r²SCAN+rVV10 predicts that C5H10Cl2O2 (No. 9) has a Bader volume averaged over C sites of 7.4 Å³, a Bader volume averaged over H sites of 5.4 Å³, a Bader volume averaged over O sites of 15.4 Å³ and a Bader volume averaged over Cl sites of 29.6 Å³.

DFT (r2SCAN) predicts that AlAgGeO4 (No. 82) has a NLO coefficient d_powder of 0.46 pm/V, a maximum second-order NLO coefficient d for co-polarized fundamental and SH waves of 0.63 pm/V and a Miller δ of 0.054 pm/V.

DFT (r2SCAN) gives Ga3Ge (No. 123) (remark: elastically unstable) a mass density of 6.39 g/cm3.

DFT (r2SCAN) gives FeLa2O6 (No. 2) an E_form of -2.6 eV/atom.